r2SCAN+rVV10 with HSE06 band edges gives P42/mnm MgF2(110) on R-3m SnSb2Te4(0001) a valence offset (film less substrate) of -6.50 eV and a conduction offset (film less substrate) of 2.91 eV. r2SCAN+rVV10 predicts that a (100)-oriented ZrSn2Se4 surface (Pbam) has a surface energy of 0.2 J/m². DFT-HSE06 gives full-Heusler CrCo2Al (+1% (001) biaxial strain) a lowest optical phonon at the zone centre (negative if imaginary) of 238.5 cm⁻¹. DFT-r2SCAN gives indium(III) phosphite (P63/m) a bulk modulus of 20 GPa. r2SCAN+U+rVV10 shifted to the HSE06 gap predicts that WICl3 (C2/m) has a theoretical onset above band gap of 0.15 eV, an onset of direct absorption at 10 per μm of 2.88 eV, a direct absorption at 589 nm of 6.7 per μm and an efficiency of an ideal solar cell 0.5 μm thick by direct absorption of 27.7 %. r2SCAN+U+rVV10 gives VW2Se2S4 (P3m1) (remark: without LO-TO splitting) a highest zone-center phonon frequency of 434 cm⁻¹. r2SCAN0 predicts that CaTa2O6 (Pnma) has a formation energy of -3.3 eV per atom. DFT-r2SCAN gives Ta5Ge (P21) a formation energy of -0.2 eV per atom. DFT-HSE06 predicts that Cs3InBr6 (Fm-3m) has a theoretical band gap of 4.0 eV. r2SCAN+rVV10 shifted to the HSE06 gap gives CuN4H12I4 (C2/m) a refractive index at 589 nm (at 23° from a) of 1.83, a refractive index at 589 nm (along b) of 1.87 and a refractive index at 589 nm (at 45° from c) of 3.79. DFT-r2SCAN gives ordered BeSiAs1.5P0.5 (C2) a largest longitudinal e of 0.23 C/m², a largest longitudinal d of 1.4 pC/N, a largest shear d of 2.2 pC/N, a size of hydrostatic d of 0.3 pC/N, a largest longitudinal g of 14.6 mV m/N and a largest thickness coupling k2 of 0.3 %. DFT-r2SCAN predicts that NaCaReO5 (P4/nmm) has a formation energy of -2.3 eV per atom.